At the PET-MAD-S 1.6 (machine-learned potential) level, monoclinic PtGeSb (space group P21/c) shows a cell volume (Z = 4) of 249.2 Å³ and a volume per atom of 20.76 Å³.

At the HISS level, tetragonal HfPd6In (space group P4/mmm) shows a cell volume (8 atoms) of 126.8 Å³.